compound	symmetry	theory	result
WSeS	P$\bar{3}$m1	r²SCAN+rVV10	50 K vibrational entropy 6.0 J/(mol K); 100 K vibrational entropy 21.6 J/(mol K); 200 K vibrational entropy 54.0 J/(mol K); 298 K vibrational entropy 78.9 J/(mol K); 600 K vibrational entropy 128.1 J/(mol K); 1000 K vibrational entropy 165.6 J/(mol K)
MoFeP$_2$ (molybdenum iron phosphide)	P6$_3$/mmc	r²SCAN	energy above the hull (EAH) 43 meV per atom; energy of cohesion 4.80 eV atom⁻¹; DOS at the Fermi level 0.32 per eV per atom; unrenormalized Sommerfeld coefficient γ$_0$ 3.04 mJ/(mol K²); calculated density 6.62 g/cm3